DFT results

Mg8Cu2Al4Si7 (Pm, #6)
functional: r2SCAN
⟨V_Bader⟩(Mg): 6.4 Å^3
⟨V_Bader⟩(Cu): 19.2 Å^3
⟨V_Bader⟩(Al): 10.5 Å^3
⟨V_Bader⟩(Si): 34.1 Å^3

ordered Cs0.25Li0.75CaBr3 (Im-3, #204)
functional: r2SCAN + SOC
r2SCAN gap with SOC: 5.23 eV

B2 ScCu (Pm-3m)
functional: r2SCAN, from the Fermi surface
directionally averaged Drude plasma energy: 5.60 eV

rhombohedral BaTiO3, Ta substitutional on Ti (Ta(Ti)), in the growth limit that most favours this defect
functional: r2SCAN with HSE06 band edges
remark: further charges may be stable
E_f(q = +1, EF = E_VBM): -3.35 eV
E_f(q = 0, EF = E_VBM): 0.18 eV

cotunnite-type CaH2 (Pnma, #62), electrons in the conduction band
functional: r2SCAN + SOC
thermopower S with 1e+18 carriers/cm³ at 600 K: -672 μV/K
thermopower S with 1e+19 carriers/cm³ at 600 K: -474 μV/K
thermopower S with 1e+20 carriers/cm³ at 600 K: -280 μV/K
thermopower S with 1e+21 carriers/cm³ at 600 K: -111 μV/K

β-BaB2O4
functional: HSE06
calculated smallest valence-to-conduction band separation at the same k-point: 6.68 eV

Sr2YAgCu2O7 (Ima2, #46)
functional: r2SCAN
V/N: 13.0 Å³/atom

AlGaPBi (Cc, #9)
functional: PBEsol
lowest zone-center optical phonon frequency (negative if imaginary): 50.87 cm^-1